First-principles data

Within r²SCAN with HSE06 band edges, a bismuth vacancy in alpha-Bi2O3 (P21/c, monoclinic) (Wyckoff position 4e (0.02, 0.18, 0.36), at the chemical potential limit most favorable to the defect) (remark: further charges may be stable) is found to have a charge-state +3 formation energy (E_F at the VB maximum) of 2.45 eV, a charge-state +2 formation energy (E_F at the VB maximum) of 2.17 eV, a charge-state +1 formation energy (E_F at the VB maximum) of 3.10 eV, a charge-state 0 formation energy (E_F at the VB maximum) of 3.78 eV, a charge-state -1 formation energy (E_F at the VB maximum) of 4.49 eV and a charge-state -2 formation energy (E_F at the VB maximum) of 5.49 eV.